DFT results

1. NaPb$_2$SbTe$_4$ (C2/m, monoclinic): r²SCAN+rVV10 calculated band gap volume deformation potential 1.40 eV, band gap pressure coefficient -39.7 meV per GPa, calculated direct-gap volume deformation potential a$_V$ 1.27 eV
2. Ag2AcBS4 (I-42m): r²SCAN calculated band gap volume deformation potential 2.22 eV, band gap pressure coefficient -29.6 meV per GPa, calculated direct-gap volume deformation potential a$_V$ 2.22 eV
3. Cr$_3$Si$_{11}$O$_{16}$Se$_9$ (P$\bar{3}$m1, trigonal): r²SCAN+rVV10 calculated band gap volume deformation potential -0.34 eV, band gap pressure coefficient 11.8 meV per GPa, calculated direct-gap volume deformation potential a$_V$ -0.05 eV, relative increase in magnetic moments upon 1% volume expansion 0.14 %
4. RbCaBi (P4/nmm, tetragonal): r²SCAN+rVV10 calculated band gap volume deformation potential -3.41 eV, band gap pressure coefficient 182.4 meV per GPa, calculated direct-gap volume deformation potential a$_V$ -3.60 eV